Q: What does r2SCAN shifted to the HSE06 gap give for orthorhombic lithium superoxide (space group Pbca)?
A: The calculated absorption onset relative to the band gap is 0.17 eV, the E_onset (direct absorption, α = 10/μm) is 2.52 eV, the linear absorption coefficient (direct transitions, 589 nm) is 0.00 per μm and the ideal solar conversion efficiency of a 0.5 micron thick PV cell without phonon-assisted absorption is 14.9 %.

Q: What does r2SCAN+rVV10 give for Y4As3 (space group R-3m)?
A: The D_calc is 5.19 g/cc, the ΔE vs. competing phases is 55 meV/atom, the atomization energy per atom is 5.31 eV per atom and the DOS(EF) is 0.38 per eV per atom.

Task: estimate the revTPSS result for tetragonal CdCs₂O₂ (space group I4/mmm) (remark: doubtful: it includes the strain energy of another functional's geometry).
Answer: E_form -1.02 eV per atom

Q: What does HISS give for tetragonal Al₂La₃Mg (space group P4/mmm)?
A: The electronic density of states near the Fermi level (within about 0.4 eV) is 0.516 states/eV per atom.